MS2 predicts that rhombohedral AsAuSn (space group R3m) has a cell volume V (hexagonal axes, 9 atoms) of 259.2 Å³ and a volume per atom of 28.80 Å³.
DFT (PBEsol) predicts that GaAlAsSb (space group Pmm2) has a cell volume V of 102.9 Å³, a number of atoms in the cell of 4 and a volume per atom of 25.73 Å³.
vdW-DF-cx predicts that trigonal Cl$_{2}$Co (space group P$\bar{3}$m1) has a cell volume V (3 atoms) of 56.48 Å³.
DFT (PBEsol) predicts that trigonal AlCo$_{2}$Si$_{2}$ (space group P$\bar{3}$m1) has a cell volume V (5 atoms) of 60.19 Å³ and a volume per atom of 12.04 Å³.
r²SCAN+rVV10 gives rhombohedral GeInSe (space group R$\bar{3}$m) a cell volume V (hexagonal axes, Z = 6) of 490.9 Å³ and a volume per atom of 27.27 Å³.
DFT (PBEsol) gives Nb3Se (space group Pm-3n) a cell volume V (Z = 2) of 132.1 Å³.
r²SCAN+U gives tetragonal perovskite TiSnO3 (space group P4mm) a cell volume V of 66.40 Å³, a number of formula units Z of 1 and a volume per atom of 13.28 Å³.
PET-MAD-S 1.6+D3(BJ) (machine-learned potential) gives orthorhombic ordered Mg$_{0.25}$Cd$_{0.75}$Te (space group Pmm2) a cell volume V of 272.8 Å³ and a number of atoms in the cell of 8.
DFT (PBEsol) gives rhombohedral PtRu$_{3}$ (space group R$\bar{3}$m) a cell volume V (hexagonal axes, 12 atoms) of 165.2 Å³ and a volume per atom of 13.77 Å³.
r²SCAN+rVV10 predicts that orthorhombic K$_{3}$Mg$_{2}$NaO$_{8}$Si$_{2}$ (space group Pca2$_{1}$) has a cell volume V of 878.1 Å³ and a number of formula units Z of 4.
MACE-MPA-0 (machine-learned potential) predicts that hexagonal AsLi$_{2}$PSr$_{2}$ (space group P$\bar{6}$m2) has a cell volume V of 138.8 Å³ and a number of atoms in the cell of 6.
DFT (r2SCAN) gives tetragonal Ca$_{5}$InNi$_{2}$ (space group I4/mcm) a cell volume V (32 atoms) of 873.6 Å³.